BaMgTl2Cl6 (R-3) / GAM / lowest ω_opt(Γ) (< 0 if imaginary): 30.43 1/cm / mean high-frequency relative permittivity: 3.075 / orientationally averaged refractive index in the long-wavelength limit: 1.754 / double refraction (n_e − n_o): -0.038
Cs2RbKBr4 (P2/m) / r2SCAN+rVV10 / average volume per atom: 42.1 Å³/atom
Sr4YSe5 (I4/m) / r2SCAN+rVV10 / imaginary part of the interband dielectric function at 3 eV: 0.18 / imaginary part of the interband dielectric function at 5 eV: 5.7
Mg2GaTaN4 (Pmn21) / r²SCAN / bandgap pressure coefficient α_P: 28.6 meV/GPa / computed bandgap volume deformation potential α_V: -4.22 eV / computed change in the smallest direct energy gap per unit volumetric strain: -3.83 eV / bulk modulus: 148 GPa
zinc selenide (ZnSe) (R3m), mobile holes (h⁺) / HSE06 + SOC / Seebeck coefficient at 600 K and a carrier concentration of 1e+18 cm⁻³: 595 μV/K / Seebeck coefficient at 600 K and a carrier concentration of 1e+19 cm⁻³: 398 μV/K / Seebeck coefficient at 600 K and a carrier concentration of 1e+20 cm⁻³: 209 μV/K / Seebeck coefficient at 600 K and a carrier concentration of 1e+21 cm⁻³: 70 μV/K
Cs3CdBr5 (I4/mcm), conduction electrons / r2SCAN + SOC / maximum PF/τ at room temperature: 2.8 ×10¹⁰ W/(m K² s) / maximum PF/τ at 600 K: 7.0 ×10¹⁰ W/(m K² s) / maximum PF/τ at 900 K: 10 ×10¹⁰ W/(m K² s)
In2Se3 (Cc) / HSE06 + SOC / electrical conductivity per relaxation time σ/τ of the undoped material at 900 K: 0.00073 ×10¹⁸ per Ω m s
WZnAl2 (I-4m2), under an applied pressure of 15 GPa / HSE / lowest ω_opt(Γ) (< 0 if imaginary): 160.7 1/cm
Mn3Sb4(N2H4)2(OH)2S8 (P-1), (100) facet, SbH2S-terminated, with H beneath, from the bulk band edges / HSE / VBM depth below vacuum: 5.22 eV
potassium chromium trifluoride (KCrF3) (C2/m) / r2SCAN+U / rms vibrational amplitude of potassium along a single axis at T = 298 K: 0.144 Å / rms vibrational amplitude of chromium along a single axis at T = 298 K: 0.095 Å / rms vibrational amplitude of fluorine along a single axis at T = 298 K: 0.155 Å
TaNbVRh (P4mm) / r²SCAN / ⟨V_Bader⟩(Ta): 16.2 Å³ / ⟨V_Bader⟩(Nb): 15.7 Å³ / ⟨V_Bader⟩(V): 12.0 Å³ / ⟨V_Bader⟩(Rh): 18.8 Å³
CoZn (Pmma) / r²SCAN / worst-axis resistivity scaling figure of merit ρ_0 × λ: 18.7 ×10⁻¹⁶ Ω m²